crystal & symmetry & functional & volume of the unit cell (6 atoms) [Å³] \\
\hline
NiBiSe (nickel bismuth selenide) & Pmn21 & HSE06 hybrid DFT & 122.6 \\